When Cu2In (P4/nmm) is calculated with MS1, the volume of the unit cell (6 atoms) is 90.77 Å³ and the volume per atom is 15.13 Å³.

When tetragonal HfNi14Al (P4/mmm) is calculated with DFT (r2SCAN), the volume of the unit cell (Z = 1) is 179.0 Å³ and the volume per atom is 11.19 Å³.

We ran DFT (r2SCAN) on Y2InGaO6 (R3) and found that its volume of the unit cell (hexagonal axes) is 385.1 Å³ and its number of formula units Z is 3.

When beta-quartz GeO2 (P6222) is calculated with PBE+D3, the volume of the unit cell is 150.1 Å³, the number of formula units Z is 3 and the volume per atom is 16.67 Å³.

When A15 V3Ga (Pm-3n) is calculated with r2SCAN+D4, the volume of the unit cell (8 atoms) is 110.6 Å³.

We ran DFT-PBEsol on tetragonal MgHgSi2P4 (I-4) and found that its volume of the unit cell is 332.2 Å³ and its number of formula units Z is 2.

When cubic MoFeCoGe (F-43m) is calculated with DFT-PBEsol, the volume of the unit cell (16 atoms) is 196.7 Å³.

When orthorhombic GaAlAsSb (Pmm2) is calculated with PET-OMAD-S (machine-learned potential), the volume of the unit cell is 103.0 Å³ and the number of formula units Z is 1.